Computed values

At the Tersoff (force field) level, orthorhombic germanium in Cmcm shows a conventional cell volume (24 atoms) of 601.0 Å³ and a volume per atom of 25.04 Å³.
At the SevenNet-0 (machine-learned potential) level, CdHgSe2 in P3m1 shows a cell volume V (16 atoms) of 487.2 Å³.
According to DFT-LDA, LiHg2TlS4 in I-42m has a cell volume V (Z = 2) of 377.2 Å³.
At the r²SCAN+D3(BJ) level, trigonal Sn3SeS5 in P3m1 shows a cell volume V (9 atoms) of 211.9 Å³.
According to GGA-PBEsol, BaSrMgPd in R3m has a volume of the conventional unit cell (hexagonal axes) of 440.2 Å³ and a number of formula units Z of 3.
According to r²SCAN, rhombohedral potassium scandium ruthenium oxide K4Sc3RuO8 in R-3m has a unit cell volume (hexagonal axes, 48 atoms) of 641.3 Å³.
According to GGA-PBEsol, monoclinic molybdenum tungsten aluminum oxide MoW2Al3O12 in C2/m has a unit-cell volume of 359.5 Å³ and a number of atoms in the cell of 36.
According to r²SCAN, orthorhombic Pt-Cu-Zn compound Pt4CuZn8 in Pmm2 has a conventional cell volume (Z = 1) of 187.1 Å³.
At the r²SCAN+rVV10 level, tetragonal YMnPO in P4/nmm shows a unit cell volume (Z = 2) of 127.6 Å³.
At the GFN1-xTB (tight binding) level, rhombohedral Pb4HgSeTe4 in R3m shows a volume of the unit cell (hexagonal axes, Z = 3) of 860.9 Å³ and a volume per atom of 28.70 Å³.
At the r²SCAN level, monoclinic Zr-Fe-Cu compound Zr2Fe2Cu in C2/c shows a unit cell volume of 308.3 Å³ and a number of atoms in the cell of 20.
At the PET-MAD-S 1.6 (machine-learned potential) level, half-Heusler MgAuSn in F-43m shows a cell volume V of 267.4 Å³ and a number of formula units Z of 4.